Simulation summary

Within r2SCAN+rVV10, monoclinic NiAu2(NH3)2(CN)4 in C2/c is found to have an E_hull of 177 meV atom⁻¹, a cohesive energy E_c of 4.54 eV per atom, a crystal density of 3.89 g cm⁻³ and a formation energy with SOC of -0.008 eV per atom.